Computed values

r2SCAN gives ZrMn3B2 (space group P6/mmm) an average imaginary part of the interband relative permittivity (800–2500 nm) of 32.

mBEEF gives Zr4AgGa (space group I422) (-2.4% uniaxial strain along [100], other dimensions held) a N(E) within ~0.2 eV of E_F of 1.093 states/eV per atom.

SevenNet-l3i5 (machine-learned potential) gives V2PtPdGa2 (space group P-6m2) (remark: not the ground state) an elastic stiffness coefficient c44 of 23.10 GPa and a Hill-averaged Poisson ratio of 0.463.

PBEsol predicts that TlSe-type InGaTe2 (P = 4 GPa) has a lowest zone-center optical phonon frequency (negative if imaginary) of 35.15 cm^-1.

r2SCAN predicts that Cu3VTeS3 (space group R3m) (remark: signs depend on the cell's orientation) has a r13^ion of 0.00 pm/V, a r33^ion of 0.16 pm/V, a r51^ion of -0.48 pm/V and a r22^ion of -0.12 pm/V.

r2SCAN+rVV10 predicts that Sr6PdN (space group C2/m) has a V/N of 38.2 A^3/atom.

r2SCAN+U+rVV10 predicts that VCl3 (space group P-1) (300 K) has a median mean free path (MFP) of heat-conducting phonons of 24 nm, a median group velocity of heat-carrying phonons of 2.5 km s⁻¹ and a median relaxation time of heat-carrying phonons of 8.2 ps.

r2SCAN+rVV10 gives the Fe(110)/Ta3N5(110) (pseudobrookite structure) interface (remark: this method failed its lab check) a work of separation of 2.50 J m⁻², a metal–substrate work of adhesion W_a (not exceeding 2σ_metal) of 2.50 J m⁻² and a contact angle of 97 deg.

r2SCAN gives CaPt3O6 (space group Cmmm) (temperature: 300, grain: 1000) a lattice contribution to the c-axis thermal conductivity at 300 K from Boltzmann transport theory at the r2SCAN level of 50.34 W/m·K.

r2SCAN+SOC predicts that electrons in YBiSe3 (space group P21/m) (remark: The undoped crystal's own electrons and holes change the coefficient by 10 μV/K or more up to 10¹⁸ per cm³ at 900 K, and the second set's often at heavier doping and lower temperature too. Those values hang on the gap, and on giving electrons and holes the same relaxation time. r2SCAN usually makes a gap too narrow. HSE06 gives these bands a gap of 1.04 eV) has a highest power factor normalised by the relaxation time at 300 K of 3.8 ×10¹⁰ W/(m K² s), a highest power factor normalised by the relaxation time at 600 K of 10 ×10¹⁰ W/(m K² s) and a highest power factor normalised by the relaxation time at 900 K of 15 ×10¹⁰ W/(m K² s).

r2SCAN+rVV10 predicts that Gd(NO3)3·6H2O (space group P-1) has a net magnetic moment μ of 0.23 Bohr magnetons per atom.

r2SCAN gives BaNiGa2 (space group R-3m) (in the BaIrGa2 lattice) a ρ_ph(300 K) in the ab plane of 34.65 μΩ cm, a phonon-limited resistivity along the c axis at 300 K of 146.8 μΩ cm, a total EPC strength λ of 0.915 and an electronic mean free path at T = 300 K of 3.520 nm.

r2SCAN+rVV10 gives InGeF3 (space group P21) a V/N of 17.9 A^3/atom.

r2SCAN with HSE06 band edges gives a Va_Bi center in Ba2BiSbO6 (space group C2/m) (optimal growth conditions for forming the defect) an E_form (E_F at midgap) of -0.46 eV.

r2SCAN with HSE06's shift predicts that amorphous Si83Ba17 oxide (remark: a learned potential made the glass) has a computed Tauc band gap of 6.356 eV and a refractive index n at λ = 633 nm of 1.538.

HSE06 gives Ag3ZnF8 (space group Cm) a high-frequency dielectric constant ε_∞ of 3.21, a refr. index of 1.79, a birefringence of 0.465, a sub-bandgap reflectance of 0.080 and an electronic polarizability α_e of 19.9 Å³ per formula unit.